DFT results

Within DFT-r2SCAN, FePdPt (space group I4mm) is found to have a ρ of 13.87 g/cm3, an energy above the lowest-energy combination of other phases of 10 meV atom⁻¹, a cohesive energy (E_coh) of 5.06 eV atom⁻¹ and a N(EF) of 0.58 per eV per atom.